Computed values

Compound; Symmetry; Case; Functional; ⟨δ⟩ relative to CaSnO3 or SnO2 [mm/s]
Sr2Pt4InSn3; P-4m2; 119Sn Mössbauer spectrum; r²SCAN; 1.68
Ca2Sn3; P4/mbm; Mössbauer signal from 119Sn nuclei; r²SCAN; 2.27
HfZrTa2Sn2; I4mm; 119Sn Mössbauer spectrum; r²SCAN; 1.59
Ca3Cu6Sn5; Immm; Mössbauer signal from 119Sn nuclei; r²SCAN; 1.90